Computed values

| Crystal | Space group | Method | Remark | Result |
|---|---|---|---|---|
| TiAl(101)/rutile-structured MgF$_2$(101) interface | - | r2SCAN+rVV10 | this method failed a lab check: a work of adhesion's change between two substrates | ideal work of separation 0.710 J/m^2; work of adhesion (capped at twice the metal surface energy) 0.712 J/m^2; contact angle 131 degrees |
| ordered CuScS$_{0.5}$Te$_{1.5}$ | C2, no. 5 | optPBE-vdW | - | heat of formation -0.88 eV per atom |
| Hf1 Ni2 Sb2 Sc1 | I$\bar{4}$2d, no. 122 | HSE06 | - | calculated E$_g$ 0.00 eV |
| amorphous Hf50Y28Ti14Zr8 oxide | - | r2SCAN+rVV10 | a learned potential made the glass | density 7.327 g/cm^3; modulus of elasticity 142.425 GPa; cation coordination number (mean) 6.411; average nearest-neighbor bond length 2.153 Å; formation energy per atom -3.726 eV per atom |